We ran r²SCAN on the Ti-Ni-Ir compound Ti₂Ni₉Ir in C2/m and found that its Drude plasma frequency is 2.87 eV, its square root of the mean-square Fermi velocity is 2.05 ×10⁵ m/s, its resistivity–mean free path product (ρλ) is 14.2 ×10⁻¹⁶ Ω m², its smallest intraband plasma frequency is 2.43 eV, its Drude plasma energy (maximum over directions) is 3.32 eV and its figure of merit ρλ along the optimal transport axis is 11.2 ×10⁻¹⁶ Ω m².

We ran RPBE on FeB-type TiB and found that its ΔHf is -0.82 eV/atom. Experiment gives it a formation enthalpy of -160.25 kJ/mol (298 K).

We ran B3LYP on rock-salt SrSe and found that its theoretical min. direct gap is 4.17 eV. As measured, it has a smallest direct gap of 4.47 eV (NaCl type, single crystal, 2 K, direct gap at X point).

We ran r²SCAN on the Ti-Co-Ni-Ga compound TiCoNiGa in F4̄3m and found that its NN Co–Ga separation is 2.53 Å, its NN Ti–Co separation is 2.53 Å and its NN Ti–Ni separation is 2.53 Å.

We ran HSE on Sr2CaReO6 in P21/c and found that its size of the largest magnetic moment inside any rhenium atomic sphere is 0.44 μ_B.

When Sr₂Pd₃PtGe₄ (strontium palladium platinum germanide) in P4̄m2 is calculated with r²SCAN, the interband imaginary permittivity ε″ at 0.5 eV is 49, the interband imaginary permittivity ε″ at 0.75 eV is 51, the interband imaginary permittivity ε″ at 1 eV is 45, the interband imaginary permittivity ε″ at 1.25 eV is 27, the interband imaginary permittivity ε″ at 1.5 eV is 18 and the interband imaginary permittivity ε″ at 2 eV is 10.

We ran r2SCAN0 on Mg(BrO3)2·H2O in P21/c and found that its theoretical min. direct gap is 7.19 eV, its ρ is 2.99 g/cm^3 and its energy relative to competing phases is 186 meV/atom.

We ran HSE on GeSi₆C in P3m1 (in the unit cell of SnSi₆C) (remark: without LO-TO splitting) and found that its highest optical phonon frequency at Γ is 627 cm-1.

When a magnesium substitutional on lanthanum in KLaTe₂ (potassium lanthanum telluride) in R3̄m (at the defect's most favorable μ limit) is calculated with r2SCAN+rVV10 with HSE06 band edges, the formation energy (EF = Eg/2) is 0.53 eV.

We ran vdW-DF-cx on cubic EuF₂ (remark: without LO-TO splitting) and found that its highest optical phonon frequency at Γ is 281 cm-1.

We ran diffusion Monte Carlo on cohesion (with LDA's fixed nodes, against r2SCAN+rVV10) on Rb2SCl4 in I4/mmm and found that its DMC correction to the cohesive energy is -0.13 eV/atom.

We ran r2SCAN+rVV10 on GaS (gallium sulfide) in R3̄m (temperature: 600 K) and found that its phonon frequency below which 50% of the heat is carried is 69 cm-1 and its phonon frequency below which 90% of the heat is carried is 138 cm-1.

When Zn on Sr's site in SrZnAsF in P4/nmm is calculated with r2SCAN with HSE06 band edges, the acceptor ionization energy (-/0) is 0.90 eV, the charge-state transition level (-/0) under the CBM is 0.61 eV, the charge-state transition level (2-/-) referenced to the VBM is 1.12 eV and the charge-state transition level (2-/-) under the CBM is 0.39 eV.

We ran GGA-PBEsol on TaNbCN in P-6m2 and found that its lowest zone-center optical phonon frequency (negative if imaginary) is 87.78 cm-1, its basal-plane resistivity due to electron-phonon scattering at 300 K is 20.09 μΩ·cm, its phonon contribution to the c-axis resistivity at 300 K is 60.72 μΩ·cm, its electron-phonon coupling constant λ is 0.451 and its electron mean free path at 300 K is 4.789 nm.

We ran GGA-PBEsol on the Sr-Ca-La-Ni compound SrCa₂LaNi in P4/mmm and found that its lowest zone-center optical phonon frequency (negative if imaginary) is 58.15 cm-1.

When CuTiO3 in P-1 (at 300 K) is calculated with r²SCAN, the lattice thermal conductivity along the a axis is 10 W/m-K, the lattice thermal conductivity along [010] is 10 W/m-K and the lattice part of the thermal conductivity along c is 11 W/m-K.

We ran HSE06 with spin–orbit coupling on the Mg₀.₈₁₂₅Zn₀.₁₈₇₅S/ZnTe₀.₁₈₇₅Se₀.₈₁₂₅ interface on ZnSe(001) and found that its barrier height for electrons going from Mg0.8125Zn0.1875S to ZnTe0.1875Se0.8125 is -0.353 eV, its barrier height for holes going from Mg0.8125Zn0.1875S to ZnTe0.1875Se0.8125 is -1.806 eV, its theoretical Eg(Zn₀.₁₈₇₅Mg₀.₈₁₂₅S) is 4.164 eV and its theoretical Eg(ZnSe₀.₈₁₂₅Te₀.₁₈₇₅) is 2.005 eV.

When MnCl₃ (manganese chloride) in P1̄ is calculated with r2SCAN+U+rVV10, the effective mass of electrons in the layer plane is 6.5 m₀, the electron density-of-states effective mass is 11 m₀, the effective density of states in the conduction band at 300 K is 8.6e+20 cm^-3, the gap to the next-higher conduction band in the same spin channel is 2.38 eV, the hole eff. mass is 11 m₀ and the in-plane hole effective mass is 11 m₀.

We ran r2SCAN+U on Sr₁₀CoFe₄Mo₅O₃₀ in P1 and found that its volume is 12.5 A^3/atom.

We ran r²SCAN on Cd₂P₃Cl in C2/c and found that its shortest P–P bond length is 2.19 Å, its NN Cd–P separation is 2.54 Å and its NN Cd–Cl separation is 2.72 Å.

We ran GGA-PBEsol on Pr₂ZrO₂ (praseodymium zirconium oxide) in I4/mmm and found that its C13 is 31.81 GPa, its C33 is 50.22 GPa, its C44 is 16.06 GPa, its Hill-averaged Poisson ratio is 0.280, its longitudinal sound speed in the polycrystalline material is 3.527 km s⁻¹ and its isotropic aggregate VS is 1.948 km s⁻¹.

When HfW3B4 in Pmm2 is calculated with HSE, the theoretical Eg is 0.00 eV.

When Zn₃Fe₂Al₄O₁₂ (zinc iron aluminum oxide) in C2/m is calculated with r2SCAN+U, the E(VB) − E(VB−1) in the spin channel of the valence-band maximum is 0.01 eV.

We ran HSE on VAl2 in P6/mmm and found that its lowest zone-center optical phonon frequency (negative if imaginary) is -27.25 cm-1.